Calculated properties

r2SCAN+rVV10 gives CaPbBr4 [C2/m] a Vzz at the Ca nucleus of 0.73 ×10²¹ V/m², a calcium electric field gradient (EFG) asymmetry parameter of 0.11, a magnitude of CQ(Ca) of 0.723 MHz, a highest ν_NQR(Ca) of 0.155 MHz, a Vzz at the Pb nucleus of 6.68 ×10²¹ V/m² and a lead electric field gradient (EFG) asymmetry parameter of 0.27.

rVV10 predicts that K₂ThBr₆ [P-31m, trigonal] has a lowest optical phonon frequency at Γ (imaginary shown as negative) of -25.43 1/cm.

r2SCAN+rVV10 predicts that La₆GeSe₂S₃ [C2/m, monoclinic] (remark: metallic, and in good metals electrons carry most of the heat) has a Pugh's ratio B/G of 1.84, a longitudinal sound velocity of 4.75 km s⁻¹, a S-wave velocity VS of 2.66 km s⁻¹, an average acoustic velocity of 2.96 km s⁻¹, a Debye characteristic temperature of 294 K and a minimum lattice thermal conductivity of 0.62 W/m-K.

r2SCAN+U gives MnInO₂(BO₃) [P3c1, trigonal] a density of 5.42 g cm⁻³ and an energy relative to competing phases of 26 meV per atom.